First-principles data

1. Sr4Nb3O10(PO4) (P1): r2SCAN ρ 4.88 g/cm^3
2. TaBiOx glass (Ta:Bi = 70:30): r2SCAN+rVV10 (remark: a learned potential made the glass) mass density 8.014 g/cm^3, tensile modulus 76.941 GPa, mean coordination of the cations 5.731, mean nearest-neighbour bond distance 2.081 Å, ΔE_form -2.654 eV/atom
3. Sn1 Ti1 V2 (Ama2): r2SCAN ρ 6.73 g/cm^3
4. Bi2 F9 O6 Y5 (Cmc21): r2SCAN ρ 6.04 g/cm^3, decomposition energy (negative if stable) 11 meV/atom, cohesive energy E_c 5.90 eV/atom
5. Cu5 Pd4 (P-3m1), spin polarization neglected: r2SCAN ρ 10.49 g/cm^3, cohesive energy E_c 4.09 eV/atom, D(E_F) 0.336 per eV per atom
6. ordered Ag2Te0.5Se2.5 (Pm): r2SCAN+rVV10 ρ 6.86 g/cm^3, decomposition energy (negative if stable) 55 meV/atom, cohesive energy E_c 2.90 eV/atom, D(E_F) 0.15 per eV per atom
7. N4 Ta2 Zn1 (P63mc): r2SCAN ρ 9.81 g/cm^3, decomposition energy (negative if stable) 70 meV/atom, cohesive energy E_c 6.17 eV/atom
8. Ag1 Ba1 Sr3 (Cm): r2SCAN ρ 3.51 g/cm^3
9. TaIrB (Pnma): r2SCAN ρ 17.03 g/cm^3, decomposition energy (negative if stable) 125 meV/atom, cohesive energy E_c 7.74 eV/atom, D(E_F) 0.48 per eV per atom
10. glassy Zr–Pt–Si–P (68 at.% Zr, 5 at.% Pt, 8 at.% Si and 19 at.% P): r2SCAN (remark: a learned potential made the glass) mass density 6.65 g/cm^3
11. Ba4Al4SnSi3 (P-6m2): r2SCAN+rVV10 ρ 4.14 g/cm^3, decomposition energy (negative if stable) 18 meV/atom, cohesive energy E_c 3.98 eV/atom, D(E_F) 0.45 per eV per atom
12. Ag (Im-3m), +3.6% [001] uniaxial strain: r2SCAN ρ 10.32 g/cm^3, average nearest-neighbor distance 2.827 Å, minimum first-shell distance around Ag 2.827 Å, maximum first-shell bond length around silver 2.827 Å, mean transverse strain ε_trans -2.001 %; vs lab value: unstrained Ag (Fm-3m): density 10.5 g/cm³ (bulk)
13. Mn2 O8 V3 (P63mc): r2SCAN+rVV10 ρ 4.77 g/cm^3, decomposition energy (negative if stable) 27 meV/atom, cohesive energy E_c 5.91 eV/atom
14. Ba5 O6 Sr1 (C2/m): r2SCAN+rVV10 ρ 5.93 g/cm^3, decomposition energy (negative if stable) 12 meV/atom, cohesive energy E_c 5.37 eV/atom
15. Ge–Te–S glass (44 at.% Ge, 24 at.% Te and 32 at.% S): r2SCAN+rVV10 (remark: a learned potential made the glass) mass density 4.397 g/cm^3, tensile modulus 26.669 GPa, CN_avg 2.850, mean nearest-neighbour bond distance 2.472 Å, ΔE_form -0.096 eV/atom
16. Ca1 P1 Pt3 (P4/nmm): r2SCAN ρ 12.38 g/cm^3, decomposition energy (negative if stable) -53 meV/atom, cohesive energy E_c 5.47 eV/atom, D(E_F) 0.46 per eV per atom
17. Ag1 K5 O2 S1 (P4/mmm): r2SCAN+rVV10 ρ 2.51 g/cm^3, decomposition energy (negative if stable) 33 meV/atom, cohesive energy E_c 2.99 eV/atom
18. SiAlPOx glass (Si:Al:P = 54:31:15): r2SCAN+rVV10 (remark: a learned potential made the glass) mass density 2.342 g/cm^3, tensile modulus 70.422 GPa, mean coordination of the cations 4.034, mean nearest-neighbour bond distance 1.651 Å, ΔE_form -2.923 eV/atom
19. kotoite (Mg3(BO3)2): r2SCAN ρ 3.12 g/cm^3, decomposition energy (negative if stable) -10 meV/atom, cohesive energy E_c 6.01 eV/atom; vs lab value: density 3.04 g/cm³ (kotoite, given as specific gravity)
20. Ca1 Hg8 Mg7 O16 (C2/m): PBEsol ρ 7.84 g/cm^3, decomposition energy (negative if stable) 9 meV/atom
21. Y2BC2 (I4/mmm): r2SCAN ρ 4.88 g/cm^3, decomposition energy (negative if stable) 1 meV/atom, cohesive energy E_c 6.52 eV/atom, D(E_F) 0.47 per eV per atom
22. Ba2 Hg1 Te3 (Pnma): r2SCAN ρ 6.20 g/cm^3, decomposition energy (negative if stable) 13 meV/atom, cohesive energy E_c 3.36 eV/atom
23. S3 Se5 Sn3 W1 (P3m1): r2SCAN+rVV10 ρ 6.018 g/cm^3, average nearest-neighbor distance 2.601 Å, lattice constant a 3.667 Å, unit-cell edge length c 24.43 Å, average of the 6 shortest interatomic distances from the W site 2.543 Å
24. Hf5 Mg1 N6 (C2/m): r2SCAN ρ 12.19 g/cm^3, decomposition energy (negative if stable) 22 meV/atom, cohesive energy E_c 7.08 eV/atom, D(E_F) 0.23 per eV per atom
25. C49 HfSi2 (Cmcm): r2SCAN ρ 8.02 g/cm^3, cohesive energy E_c 5.79 eV/atom, D(E_F) 0.211 per eV per atom; vs lab value: density 7.98 g/cm³
26. CaMn4Al8 (I4/mmm): PBEsol ρ 4.13 g/cm^3, decomposition energy (negative if stable) 25 meV/atom, D(E_F) 0.48 per eV per atom
27. Ni3RhGe8 (Pm-3m): r2SCAN ρ 7.59 g/cm^3, decomposition energy (negative if stable) 67 meV/atom, cohesive energy E_c 4.35 eV/atom, D(E_F) 0.36 per eV per atom
28. Se2 Y5 (C2/c): LDA ρ 5.58 g/cm^3, decomposition energy (negative if stable) 98 meV/atom, D(E_F) 1.04 per eV per atom
29. In1 K9 N60 Rb10 (P1): r2SCAN+rVV10 ρ 2.64 g/cm^3, decomposition energy (negative if stable) 31 meV/atom, cohesive energy E_c 4.04 eV/atom
30. Al3 Cu1 Sc2 (R-3m): r2SCAN ρ 3.81 g/cm^3, decomposition energy (negative if stable) -7 meV/atom, cohesive energy E_c 4.31 eV/atom, D(E_F) 0.66 per eV per atom
31. K4 Nb15 O24 (C2/m): r2SCAN ρ 5.71 g/cm^3, decomposition energy (negative if stable) 39 meV/atom, cohesive energy E_c 6.40 eV/atom, D(E_F) 0.23 per eV per atom
32. Ge–Si–Se–S glass (34 at.% Ge, 14 at.% Si, 11.4 at.% Se and 40.6 at.% S): a learned potential mass density 3.154 g/cm^3, number density of atoms 37.489 atoms/nm³, ⟨CN⟩ 2.924